DFT results

Within DFT-r2SCAN, CdBiS<sub>2</sub>Br (space group C2/m) (at T = 300 K) is found to have a frequency at 50% cumulative lattice thermal conductivity of 33 1/cm and a frequency at 90% cumulative lattice thermal conductivity of 125 1/cm.